Simulation summary

At the r²SCAN level, the HfCo2Si2(101) surface in I4/mmm, tetragonal (terminated by Si over Co) shows a WF of 4.9 eV. According to r²SCAN, Chevrel-phase TlMo6S8 has an occupation n_6s per Tl atom of 1.9, a Tl 6s-band center vs. EF (occupied states) of -4.48 eV, an occupation n_6p per Tl atom of 1.0, an occupation n_4d per Mo atom of 5.1, a Mo 4d-band center vs. EF (occupied states) of -2.69 eV and an occupation n_3p per S atom of 4.4. At the DFT-LDA level, Hf2ZrTiS4Se4 in P1, triclinic (remark: doubtful: it includes the strain energy of another functional's geometry) shows a HfZrS2Se2–HfTiS2Se2 mixing energy (Cm endmembers as reference) of 5.255 meV per atom. According to r2SCAN with HSE06 band edges, Y vacancy in Y3AlO6 in Cmc21 (site 8b at 0.19 0.39 0.04) has a full width at half maximum of the emission band at 300 K for electron capture at charge -2 of 0.65 eV. At the r²SCAN level, SrIrIn2 in Cmcm shows an rms displacement of Sr along the a axis at 298 K of 0.109 Å, a b-axis RMS displacement of Sr at 298 K of 0.094 Å, a root mean square atomic displacement (Sr, ∥ c, 298 K) of 0.111 Å, an rms displacement of Ir along the a axis at 298 K of 0.090 Å, a b-axis RMS displacement of Ir at 298 K of 0.092 Å and a root mean square atomic displacement (Ir, ∥ c, 298 K) of 0.090 Å. At the r2SCAN+rVV10 level, the cubic double perovskite Ba2CaMoO6(110) surface shows a valence band maximum below the vacuum level of 5.1 eV. At the r2SCAN+U+rVV10 shifted to the HSE06 gap level, NiCl2·6H2O in C2/m shows a long-wavelength index of refraction of 1.59, an ε_inf of 2.51, an optical constant n at 589 nm of 1.60, a zero-frequency electronic birefringence Δn(0) of 0.074, a birefringence at a wavelength of 589 nm of 0.078 and a reciprocal dispersive power of 57. When it is measured, the refractive index is 1.57 (monoclinic). According to HSE, Pt2SnGeSe2 in P2_1, monoclinic has a smallest first-neighbour distance of platinum of 2.500 Å and a maximum first-shell bond length around platinum of 2.634 Å.